Simulation summary

Within r2SCAN+rVV10, Ag3 Te4 Ti1 (P-43m) is found to have a volume of 32.0 Å³/atom.
Within HSE06, Fe1 Li1 O6 Sn1 Zr1 (R3) (remark: not the ground state) is found to have a calculated band gap Eg of 3.59 eV.
Within r2SCAN, Li2CdSiS4 (Pmn21) (remark: signs depend on the cell's orientation) is found to have an electro-optic coefficient r33 of -1.45 pm/V, an electro-optic coefficient r51 of 1.02 pm/V, an electro-optic coefficient r23 of 0.92 pm/V, an electro-optic coefficient r13 of 0.87 pm/V and an electro-optic coefficient r42 of 0.57 pm/V.
Within r2SCAN, LaY2Cu3 (P4/mmm) is found to have an average net Bader charge per La atom of 1.14 e, an average net Bader charge per Y atom of 1.52 e and an average net Bader charge per Cu atom of -1.39 e.
BaSr2As4 (Fdd2) was studied in r2SCAN+rVV10, where its root-mean-square displacement of arsenic atoms along a at 298 K equals 0.111 Å, its u_rms(As) along b at 298 K equals 0.104 Å and its rms thermal displacement of As atoms parallel to c at 298 K equals 0.105 Å.
Within r2SCAN, Ba2 Cu1 Ir1 (R3m) is found to have a total e–ph coupling constant of 0.09, a percentage of the electron-phonon coupling constant λ from the three lowest branches of 36 %, a Tc of 0.00 K, an anisotropic Tc of 0.00 K, a renormalized Sommerfeld coefficient γ0(1 + λep) of 3.4 mJ/(K² mol of formula units) and a Fermi-level density of states g(EF) summed over spin of 0.33 per eV per atom.
Ag1 Au1 Pt1 Zn1 (P4mm) was studied in PET-MAD-S 1.6 (machine-learned potential), where its bulk modulus K equals 125 GPa.
Within r2SCAN, BaSrZn2O2Te2 (P3m1) is found to have a powder SHG coefficient of 3.46 pm/V, a d_max for E(2ω) ∥ E(ω) of 6.92 pm/V and a Miller's rule coefficient Δ of 0.039 pm/V.